Computed values

crystal  space group  theory  net magnetization [μ_B/atom]
GdAgSeS  #4  r2SCAN meta-GGA  0.00